Calculated properties

* hexagonal Y3Al3Si2B [#189]: r2SCAN total spin moment 0.00 μB/formula unit
* Ni5S8 [R-3m]: PBE magnetic moment 0.00 μB/formula unit